Crystal, Space group, Case, Method, Remark, Result
trigonal InSb2Se3, P-3m1, -, r2SCAN+rVV10, -, modulus of elasticity in shear 11 GPa; E 30 GPa
monoclinic CoMgO2, P21/m, -, r2SCAN+U, -, bulk modulus B0 179 GPa
Ag2HgSnS4, I-42m, -, HSE06 + SOC, -, undoped thermopower at 600 K with ∇T along a -561 μV/K; undoped thermopower at 900 K with ∇T along a -363 μV/K; intrinsic c-axis thermopower at 600 K -533 μV/K; intrinsic c-axis thermopower at 900 K -349 μV/K
tetragonal CdAs2(110) surface, I4122, "top layer half a layer of Cd, then 2 As, from the bulk band edges", HSE06, -, surface ionization potential (IP) 4.41 eV
orthorhombic CrGdO3, -, T/K = 600, r2SCAN+U, -, 50% thermal conductivity accumulation frequency 64 cm^-1; 90% thermal conductivity accumulation frequency 253 cm^-1
Sb2TeS5, Cmcm, electrons, HSE06 + SOC, -, thermopower at 600 K for a doping level of 1e+18 cm⁻³ -523 μV/K; thermopower at 600 K for a doping level of 1e+19 cm⁻³ -340 μV/K; thermopower at 600 K for a doping level of 1e+20 cm⁻³ -155 μV/K; thermopower at 600 K for a doping level of 1e+21 cm⁻³ -10 μV/K
orthorhombic NiCe, Cmcm, under uniaxial strain of +1% in the [010] direction, r²SCAN, -, maximum distance from Ce to its first-shell neighbors 3.150 Å
largely disordered Al3Ni on amorphous ZrO2 with 7 O/nm² between them, -, -, r2SCAN with HSE06 band edges, a learned potential made the glass; doubtful, p-SBH 4.363 eV
film of orthorhombic perovskite BaPbO3(121) on rhombohedral KHoS2(10-14), -, -, r2SCAN+rVV10, -, work of separation (WoS) 1.10 J m⁻²; d_min (film–substrate) 1.63 Å
rhombohedral ZrMgN2, R-3m, N_i, r2SCAN with HSE06 band edges, further charges may be stable, zero-phonon line (ZPL) for hole capture at q = -1 1.23 eV; structural relaxation energy after a defect of charge -1 captures a hole 0.73 eV
AlHf2B6, -, "(10-10) thin film, ~9 Å thick ({11-20} of the parent hexagonal lattice), outermost Hf replaced by Ti", HSEsol+SOC, -, density of states within about 0.2 eV of the Fermi energy 0.348 states/eV per atom
Nb2CoRh, P4/mmm, -, r²SCAN, -, elastic modulus c11 274 GPa; elastic modulus c12 129 GPa; elastic modulus c13 190 GPa; elastic modulus c33 304 GPa; elastic modulus c44 96.5 GPa; elastic modulus c66 34.2 GPa
hexagonal InMgDy(10-10) surface, P-62m, "top layer Mg, then In and, on the other side, top layer InMgDy, then Mg", r²SCAN, -, mean specific surface energy 1.25 J m⁻²; average tensile surface stress (τ11 + τ22)/2 0.6 N/m
CuAs7PS7Br, P21/c, "Cl substituting for Br, 1 in 4", r2SCAN+D4, -, energy of substitution -0.27 eV
monoclinic NiNa2F5, C2/c, -, r2SCAN+U, -, Na-projected ⟨ωph⟩ 201 cm^-1; Ni-projected ⟨ωph⟩ 324 cm^-1; F-projected ⟨ωph⟩ 300 cm^-1
In4GeTe3, I4/mmm, -, HSE06, -, calculated bandgap energy 0.00 eV
Rb3Sr2PtO6, C2/m, -, r²SCAN, -, valence-band separation Ev1 − Ev2 within the VBM spin channel 0.05 eV
Gd2SBr2, R-3m, -, r²SCAN, -, paramagnetic Curie–Weiss temperature -144 K
monoclinic BaGe2F6, C2/c, -, r²SCAN, -, rms displacement of F along the a axis at 298 K 0.164 Å; √⟨u_b²⟩ of F at 298 K 0.184 Å; root-mean-square displacement of fluorine along the c axis at 298 K 0.174 Å
trigonal Mo2InRbO8, P-3m1, -, r²SCAN, -, Mo 4d orbital occupancy per atom 3.4; occupied Mo 4d band centre relative to the VBM -3.25 eV; O 2p orbital occupancy per atom 4.8; occupied O 2p band centre relative to the VBM -1.59 eV
orthorhombic RhTaGe, Pnma, CB electrons, r2SCAN + SOC, "The undoped crystal's own electrons and holes change the coefficient by 10 μV/K or more up to 10²⁰ per cm³ at 300 K, up to 10²¹ at 600 K and up to 10²¹ at 900 K, and the second set's often at heavier doping and lower temperature too. Those values, of which some even have their sign reversed, hang on the overlap, and on giving electrons and holes the same relaxation time. HSE06 gives these bands no gap", thermopower at 300 K for a doping level of 1e+18 cm⁻³ 19 μV/K; thermopower at 300 K for a doping level of 1e+19 cm⁻³ 18 μV/K; thermopower at 300 K for a doping level of 1e+20 cm⁻³ 15 μV/K; thermopower at 300 K for a doping level of 1e+21 cm⁻³ -22 μV/K
orthorhombic In3Ba4Ge, Pmm2, -, r²SCAN, -, ρλ along the worst axis 610 ×10⁻¹⁶ Ω m²
monoclinic HfZrSe2Te2, P2/m, under uniaxial strain of +3% in the [100] direction, r2SCAN+rVV10+SOC, -, volume 29.1 A^3/atom
monoclinic SnPbSSe, P2/m, -, LDA, -, formation energy from the elements -0.61 eV/atom